Calculated properties

We ran r2SCAN shifted to the HSE06 gap on Na2H2P2O7 (Fddd) and found that its a-axis refractive index at 589 nm is 1.53, its n (E ∥ b, λ = 589 nm) is 1.54 and its nc(589 nm) is 1.56. Experiment gives Na2H2P2O7 (monoclinic) a refractive index of 1.51 (at 589 nm). Experiment gives Na2H2P2O7 (phase not stated) a refractive index of 1.51 (at 589 nm, anisotropic crystal).
We ran r2SCAN shifted to the HSE06 gap + SOC on PbGaBrCl2 (P2_1/m) and found that its n (E ∥ b, λ = 589 nm) is 2.19, its RI at 589 nm (vibration direction 40° from a) is 2.19 and its n (λ = 589 nm, E at 26° to c) is 2.22.
We ran r2SCAN shifted to the HSE06 gap + SOC on AgPtAuF6 (P-31c) and found that its ordinary index no at 589 nm (E ⊥ c) is 2.24 and its nc(589 nm) is 2.10.
When Li2HgMnBr6 (R3) is calculated with r2SCAN+U+rVV10 shifted to the HSE06 gap, the ordinary index no at 589 nm (E ⊥ c) is 2.18 and the nc(589 nm) is 2.16.